DFT results

Li2Hf2Ti2O9 (P-3c1, trigonal); r2SCAN; total magnetic moment 0.00 μB/formula unit
KNiCrF6 (P-31c); r2SCAN+U+rVV10 (remark: the magnetic order is undecided); total magnetic moment 1.00 μB/formula unit
LiB6 (Pm-3m, cubic); r2SCAN; total magnetic moment 0.00 μB/formula unit
LiY2PS2 (P-3m1, trigonal); r2SCAN+rVV10; total magnetic moment 0.00 μB/formula unit
MnAu14Sn (P4/mmm, tetragonal); r2SCAN (remark: another spin order may be lower); total magnetic moment 4.6 μB/formula unit
Cs2OsCl6 (Fm-3m, cubic); HSE06; total magnetic moment 2.00 μB/formula unit
TiGePo (I4/mmm, tetragonal); r2SCAN+rVV10; total magnetic moment 0.00 μB/formula unit
W2NiC2 (P4/mbm, tetragonal); PBE; total magnetic moment 0.00 μB/formula unit